DFT results

Calculations on Hf2NbSn in No. 123 with DFT-r2SCAN yield a wavelength (dip in reflectance) of 520 nm and a reflectance (dip in reflectance) of 47 %.
Calculations on Pd12PtSb3 in No. 123 with DFT-r2SCAN yield a wavelength (dip in reflectance) of 660 nm and a reflectance (dip in reflectance) of 62 %.
Calculations on Mg2Cu3Zn in No. 166 with DFT-r2SCAN yield a wavelength (dip in reflectance) of 410 nm and a reflectance (dip in reflectance) of 51 %.
Calculations on BaAl3 in No. 194 with DFT-r2SCAN yield a wavelength (dip in reflectance) of 430 nm and a reflectance (dip in reflectance) of 53 %.
With DFT-r2SCAN, we obtain for Sc2Pt3Sn in No. 164 a wavelength (dip in reflectance) of 450 nm and a reflectance (dip in reflectance) of 33 %.
Calculations on Cu3WTe4 in No. 215 with r2SCAN+rVV10 yield a wavelength (dip in reflectance) of 430 nm and a reflectance (dip in reflectance) of 31 %.
Calculations on La2In3Si in Pmm2 with DFT-r2SCAN yield a wavelength (dip in reflectance) of 530 nm and a reflectance (dip in reflectance) of 44 %.
Calculations on D022-MgAl3 in No. 139 with DFT-r2SCAN yield a wavelength (dip in reflectance) of 700 nm and a reflectance (dip in reflectance) of 74 %.
Calculations on CaSc2Zn3 in No. 123 with DFT-r2SCAN yield a wavelength (dip in reflectance) of 600 nm and a reflectance (dip in reflectance) of 45 %.
With DFT-r2SCAN, we obtain for Ca5In4Al in P4/mmm a wavelength (dip in reflectance) of 520 nm and a reflectance (dip in reflectance) of 50 %.
Calculations on Zr3AgN in No. 221 with DFT-r2SCAN yield a wavelength (dip in reflectance) of 580 nm and a reflectance (dip in reflectance) of 46 %.
With DFT-r2SCAN, we obtain for Ti6Sn2As in No. 189 a wavelength (dip in reflectance) of 570 nm and a reflectance (dip in reflectance) of 44 %.
With DFT-r2SCAN, we obtain for PdCuGa6 in No. 12 a wavelength (dip in reflectance) of 670 nm and a reflectance (dip in reflectance) of 69 %.
Calculations on Au2PdGa in P4/mmm with DFT-r2SCAN yield a wavelength (dip in reflectance) of 470 nm and a reflectance (dip in reflectance) of 45 %.
Calculations on La4RhIr2 in No. 12 with DFT-r2SCAN yield a wavelength (dip in reflectance) of 480 nm and a reflectance (dip in reflectance) of 42 %.
Calculations on SrAl3 in No. 59 with DFT-r2SCAN yield a wavelength (dip in reflectance) of 650 nm and a reflectance (dip in reflectance) of 61 %.
With DFT-r2SCAN, we obtain for Sr2NiSbN in P4/mmm a wavelength (dip in reflectance) of 430 nm and a reflectance (dip in reflectance) of 33 %.
With DFT-r2SCAN, we obtain for ordered In0.8Ga0.2Sn in No. 65 a wavelength (dip in reflectance) of 670 nm and a reflectance (dip in reflectance) of 85 %.
With DFT-r2SCAN, we obtain for ordered LaAu2Ge0.5Si1.5 in No. 115 a wavelength (dip in reflectance) of 740 nm and a reflectance (dip in reflectance) of 46 %.
With DFT-r2SCAN, we obtain for Sr2Pd6ZnAs in No. 12 a wavelength (dip in reflectance) of 690 nm and a reflectance (dip in reflectance) of 48 %.
With DFT-r2SCAN, we obtain for SrCa2YAu4 in No. 166 a wavelength (dip in reflectance) of 500 nm and a reflectance (dip in reflectance) of 26 %.
Calculations on Ca2ScPt4Ga3 in No. 115 with DFT-r2SCAN yield a wavelength (dip in reflectance) of 390 nm and a reflectance (dip in reflectance) of 36 %.
Calculations on AgZn6Al in No. 123 with DFT-r2SCAN yield a wavelength (dip in reflectance) of 440 nm and a reflectance (dip in reflectance) of 74 %.
Calculations on SrAgAlSn2 in No. 119 with DFT-r2SCAN yield a wavelength (dip in reflectance) of 410 nm and a reflectance (dip in reflectance) of 54 %.